Simulation summary

[r2SCAN] Sc2Ni2Zn (P4/mbm): unsigned quadrupole coupling constant (QCC) of Ni = 19.8 MHz, highest zero-field quadrupole resonance frequency of the Ni nuclei = 9.97 MHz, electric field gradient (EFG) V_zz at zinc nuclei = 5.25 ×10²¹ V/m², EFG asymmetry parameter η at the Zn site = 0.00, unsigned quadrupole coupling constant (QCC) of Zn = 15.5 MHz, highest zero-field quadrupole resonance frequency of the Zn nuclei = 4.65 MHz
[r2SCAN] RuTa2(P2O7)3 (P2_1/c): unsigned quadrupole coupling constant (QCC) of Ta = 377 MHz, highest zero-field quadrupole resonance frequency of the Ta nuclei = 74.0 MHz